[an estimate of the branch point (r²SCAN+rVV10)] MgInF3 (Pm-3m): height of the branch point above the valence-band top = 1.09 eV